We ran r2SCAN+rVV10 on Cs2RbVTe4 in Pnma and found that its calculated density is 4.41 g cm⁻³, its E_compound − E_competing phases is 10 meV atom⁻¹ and its cohesive energy Ec is 3.13 eV/atom.
When CsAsP2O8 in P-3 is calculated with DFT-r2SCAN, the energy above the convex hull is 0.0 meV atom⁻¹, the cohesive energy Ec is 4.82 eV/atom and the calculated density is 3.78 g cm⁻³.
We ran DFT-r2SCAN on NiAs-type VS in P63/mmc (at 7.5 GPa) and found that its (V − V0)/V0 is -4.024 %.
We ran DFT-r2SCAN on Ti4C3O in Cmmm and found that its E_f is -1.55 eV/atom.
We ran r2SCAN with HSE06 band edges on Li on Sr's site in beta-Sr2SiO4 in P21/c (site 4e at 0.31 0.16 0.08) (remark: further charges may be stable) and found that its (-/0) acceptor level above the valence band is 1.46 eV and its (-/0) acceptor level below the conduction band is 4.88 eV.
We ran DFT-r2SCAN on Cl incorporated on the S sublattice (Cl_{S}) in AgSO4 in P-1 (1-in-6 replacement) (remark: doubtful) and found that its substitution energy is 6.20 eV.
We ran DFT-r2SCAN on Pd6Au2Sb in C2/m and found that its E_f is -0.19 eV/atom.
When ScNpTiO6 in P4_2nm is calculated with DFT-r2SCAN, the magnetic moment on the neptunium atom is 1.81 μB.
We ran DFT-r2SCAN on chalcopyrite CdSiAs2 in I-42d and found that its one-dimensional root-mean-square displacement of silicon at 0 K is 4.9 pm, its one-dimensional root-mean-square displacement of silicon at 300 K is 8.9 pm, its one-dimensional root-mean-square displacement of arsenic at 0 K is 4.2 pm, its one-dimensional root-mean-square displacement of arsenic at 300 K is 9.5 pm, its one-dimensional root-mean-square displacement of cadmium at 0 K is 4.5 pm and its one-dimensional root-mean-square displacement of cadmium at 300 K is 12.2 pm.
When half-Heusler MnPdSb is calculated with DFT-r2SCAN, the reflectance (λ = 450 nm) is 39 %, the reflectance (λ = 550 nm) is 32 %, the reflectance (λ = 633 nm) is 27 % and the reflectance (λ = 650 nm) is 25 %.
When NiGaSn in F-43m is calculated with r2SCAN+rVV10, the net magnetization is 0.00 μB/atom.
When SrRuTeO6 in P312 (under uniaxial strain of -1.6% in the [0001] direction) is calculated with DFT (LDA), the largest local spin magnetic moment μ_spin is 1.399 μB.
We ran DFT-r2SCAN on C in an interstitial position (C_{i}) in BaPtSi2 in Pmmn and found that its binding energy of a single interstitial C atom is -2.66 eV, its lattice volume expansion due to a single carbon interstitial is 14.5 Å3 and its change in total magnetization of the cell upon insertion of one C atom is 0.00 μB.
We ran r2SCAN+rVV10 on KSrGeCl5 in C2/c and found that its electron effective mass at 15° from the c axis is 1.1 m₀, its electron mass parallel to the b-axis is 3.3 m₀ and its electron effective mass m* along a direction tilted 15° from the reciprocal axis a* is 3.5 m₀.
When CoCuAuNi2 in P4mm (-1.6% (001) biaxial strain) is calculated with DFT-r2SCAN, the net magnetization is 0.60 μB/atom.
When Cu2MoSe4 in I-42m (at 600 K) is calculated with r2SCAN+rVV10, the heat-carrier mean free path (median) is 21 nm, the median vg of heat-carrying phonons is 1.8 km s⁻¹ and the thermal-conductivity-weighted median phonon lifetime is 9.7 ps.